Computed values

Within r2SCAN+rVV10, B1 LaBi(100)/monoclinic Ag2SiS3(001) (remark: this method failed a lab check: work of separation) is found to have a separation work of 1.03 J m⁻².

Within r2SCAN, Al2Zn4Ca3 in C2/m, no. 12 is found to have a B_0 of 49 GPa.

Within r2SCAN, CuZnS2 in R3m is found to have a B_0 of 83 GPa.

Within r2SCAN+rVV10 with HSE06 band edges, an As-site vacancy (V_As) in Ag3K3As2 in R-3m, no. 166 (at the chemical potential limit most favorable to the defect) is found to have an E_f(q = +2, E_F = E_VBM) of 1.09 eV, an E_f(q = +1, E_F = E_VBM) of 0.50 eV, an E_f(q = 0, E_F = E_VBM) of 1.98 eV, an E_f(q = -1, E_F = E_VBM) of 3.90 eV and an E_f(q = -2, E_F = E_VBM) of 6.07 eV.

Within r2SCAN, Bi2YLa in R-3m, no. 166 (under biaxial strain of +0.5% in the (10-10) plane) is found to have a minimum optical phonon frequency ω_min at the Γ point (imaginary modes negative) of 81.43 cm⁻¹.

TaZr2MnO8 in C2/m, no. 12 was studied in r2SCAN+U, where its magnetization M equals 0.33 μ_B/atom.

Within r2SCAN, In4Ag2Sc3 in C2/m, no. 12 is found to have an electric field gradient V_zz at Ag of 7.27 ×10²¹ V/m² and a η_Q(Ag) of 0.14.

Within r2SCAN, the (11-21) facet of Ga2Ir3Y in P6/mmm, no. 191 (YIr2Ga2-terminated, with Ir beneath) is found to have a work function φ of 4.45 eV.